According to DFT (r2SCAN), CsAlSiO4 (Pna21) has a Fröhlich polaron constant α of conduction electrons of 3.49, a polaron binding energy E_pol (electron) of 145 meV, a conduction-band polaron mass of 0.93 m_e and a mean longitudinal optical phonon energy of 39 meV. At the PBEsol+SOC level, NaMoCl6 (sodium molybdenum chloride) (R-3) shows a N(E) within ~0.4 eV of EF of 0.511 states/eV per atom, a largest atomic spin magnetic moment of 0.836 μB and a largest magnitude of the atomic orbital moment μL of 0.158 μB. According to DFT (LDA), ScTaO4 (scandium tantalum oxide) (I41/a) has a V/N of 10.3 Å³/atom. According to MACE-MPA-0 (machine-learned potential), MgGaAlS3Se (Cc) has a V/N of 23.6 Å³/atom. At the DFT (r2SCAN) level, LiRaZr2F11 (lithium radium zirconium fluoride) (I4/m) shows a main component Vzz of the EFG tensor at Li of 0.068 ×10²¹ V/m², a lithium electric field gradient (EFG) asymmetry parameter of 0.00, a magnitude of the Li quadrupole coupling constant of 0.066 MHz, a highest NQR transition frequency for Li of 0.033 MHz, a main component Vzz of the EFG tensor at Ra of -10.7 ×10²¹ V/m² and a radium electric field gradient (EFG) asymmetry parameter of 0.00. According to DFT (r2SCAN), Sc4BS3 (Cmmm) has a minimum scandium–boron bond distance d_min of 2.39 Å and a minimum scandium–sulfur bond distance d_min of 2.59 Å. At the HISS level, ordered In0.8Ga0.2As (R3m) shows a computed band gap of 0.61 eV. In experiments on In0.8Ga0.2As (alloy, F-43m), the band gap is 0.51 eV (film, 300 K, direct; epitaxial single crystal on (100) GaAs, n = 1e17-1e18 cm-3, electroreflectance). At the DFT (r2SCAN) level, the V-Cu-Zn compound VCuZn6 (Amm2) shows a ρλ along the worst axis of 32.9 ×10⁻¹⁶ Ω m². At the r2SCAN+U level, Ca3Fe2Hf2SiO12 (I41/acd) shows a crystal density of 5.38 g cm⁻³ and an energy above the convex hull of competing phases of -9 meV/atom. At the DFT (r2SCAN) level, the Ti-Nb-Rh compound Ti5NbRh6 (Immm) shows an unscreened free-carrier plasma energy ħω_p of 3.46 eV, a minimum principal-axis bare plasma energy ħω_p,min of 3.24 eV, an energy of the lowest plasmon mode of 11.38 eV, a plasmonic quality factor −ε1/ε2 at 633 nm of 0.05, a percentage of solar radiation absorbed by an opaque slab of 39 % and a fraction of daylight transmitted by a 10-nm-thick film of 19 %. According to HSEsol, VInO3 (vanadium indium oxide) (R3c) has a largest atomic spin magnetic moment of 1.867 μB. According to r2SCAN+U, La6Zn4O13 (lanthanum zinc oxide) (P1) has a net magnetization of 0.00 μB per atom.